| compound | space group | method | magnetization [T] | spin polarisation at the Fermi level [%] |
|---|---|---|---|---|
| orthorhombic CsEu$_{2}$F$_{8}$ | Cmmm, #65 | r2SCAN | 0.72 | 100 |